Simulation summary

According to PET-OMat-S (machine-learned potential), Mn6ZnSn intermetallic (space group No. 187) (remark: not the ground state) has a unit cell volume of 105.6 Å³ and a number of formula units Z of 1.
According to MACE-MPA-0 (machine-learned potential), lithium niobium cobalt oxide (Li4NbCo3O8) (space group No. 166) has a volume of the conventional unit cell (hexagonal axes, Z = 3) of 461.9 Å³.
At the PBEsol level, Sc3MgZr4Pt8 intermetallic (space group No. 221) shows a unit cell volume (16 atoms) of 282.4 Å³.
At the r2SCAN level, scandium indium nitride (Sc2InN3) (space group No. 36) shows a volume of the conventional unit cell (Z = 4) of 351.1 Å³.
At the PBEsol level, MgIn2ZnF6 (space group Fm-3m) shows a volume of the unit cell (40 atoms) of 546.2 Å³ and a volume per atom of 13.66 Å³.
At the r2SCAN level, NiPd3Au3Al intermetallic (space group No. 21) shows a unit cell volume of 485.7 Å³ and a number of formula units Z of 4.
According to r²SCAN+D3(BJ), HgNO2 (mercurous nitrite) (space group No. 14) has a unit-cell volume (16 atoms) of 265.6 Å³.
According to PET-MAD-S 1.6 (machine-learned potential), Ag2ZnSiS4 (space group I-4) has a cell volume V (16 atoms) of 332.7 Å³.
At the rMS-RPBEl level, AsCu2KO4 (space group No. 23) (remark: doubtful: it relaxed to a cell whose proportions differ from the given one's by over 8%) shows a unit cell volume of 267.3 Å³ and a number of formula units Z of 2.
According to PBE+D3(BJ), WSTe (space group P-6m2) has a conventional cell volume of 122.6 Å³ and a number of formula units Z of 2.
According to PBEsol, hafnium tantalum carbide (Hf2Ta2C3) (space group No. 139) has a unit cell volume (14 atoms) of 181.5 Å³.
At the r2SCAN level, Ac2O3 (space group I-42d) shows a unit cell volume of 416.6 Å³ and a number of atoms in the cell of 20.